Simulation summary

Zr4Ta2In3N3 [C2/c] | r²SCAN | resistivity times mean free path along worst axis 44.3 ×10⁻¹⁶ Ω m²
ScP₃O₉ [Cc, #9] | r²SCAN | highest mode slope 3.8 cm-1/GPa | highest mode Gruneisen parameter 0.13 | bulk modulus 46 GPa
CsSrC₂O₆ [C2/c, #15] | r²SCAN | mean Bader basin volume (Cs) 35.4 Å³ | mean Bader basin volume (Sr) 17.3 Å³ | mean Bader basin volume (C) 3.2 Å³ | mean Bader basin volume (O) 17.8 Å³
Al₂Ag₂SeS₃ [C2, #5] | HSE06 | calculated band gap 2.95 eV
Rh₇Co [Fm3̄m, #225] | HSE06 (remark: not the ground state) | elastic constant C44 189.6 GPa | largest spin moment on one atom 2.515 μB | Poisson's ratio (Hill average) 0.256 | longitudinal speed of sound in a polycrystal 6.230 km/s | transverse speed of sound in a polycrystal 3.569 km/s | elastic Debye temperature 496.3 K
ZrZnCu₂Se₄ [I4̄2m, #121], +3% shear strain between [001] and [100] | r²SCAN | energy relative to the unstrained cell 1.126 meV/atom | shear stress 0.525 GPa
Pt₃Ti₃Ge₂C [I4̄m2, #119] | PBEsol (remark: without LO-TO splitting) | highest zone-center phonon 333 cm-1
Ru₆HfP₄ [P6̄m2, #187] | r²SCAN | absorption of a small sphere in water (400 to 700 nm) 9.6 μm²/μm³ | absorption of a small sphere in water (700 to 1350 nm) 3.6 μm²/μm³
Au₂Cu₂Mg [C2/m, #12] | r²SCAN | resistivity times mean free path along worst axis 9.49 ×10⁻¹⁶ Ω m²
RhTiHf [I4mm, #107] | r²SCAN | colour CIELAB (L*) 82 | colour CIELAB (a*) -4 | colour CIELAB (b*) 6 | colour CIELAB (C*) 7
BaFe₂Se₄O₁₂ [P2/c, #13], at 600 K | r²SCAN+U | lattice thermal conductivity within one 100 nm grain (a) 0.85 W/(m K) | lattice thermal conductivity within one 100 nm grain (b) 1.1 W/(m K) | lattice thermal conductivity within one 100 nm grain (c) 0.77 W/(m K)
BaSbSe2F [P-1] | strained cells' levels (r²SCAN, without spin-orbit coupling) | holes' deformation potential 0.4 eV
IrCoScSi₂ [I4̄m2, #119] | r²SCAN | field gradient Vzz (Sc) -1.36 ×10²¹ V/m² | field gradient's asymmetry (Sc) 0.00 | quadrupole coupling size (Sc) 7.24 MHz | highest NQR line (Sc) 1.55 MHz | field gradient Vzz (Co) -2.12 ×10²¹ V/m² | field gradient's asymmetry (Co) 0.00
Sc₂O₂S [P6₃/mmc, #194], Sᵢ | r²SCAN with HSE06 band edges | zero phonon line (electron capture at charge +1) 2.46 eV | relaxation energy (electron capture at charge +1) 0.54 eV | emission peak if radiative (electron capture at charge +1) 1.92 eV | emission width at 300 K (electron capture at charge +1) 0.45 eV
Cu₂CaTl₃F₉ [P3̄m1, #164] | r²SCAN | site moments (Cu) 0.77 μB
RbK2AgF4 [Cmcm] | r²SCAN | distance to the next valence band 0.00 eV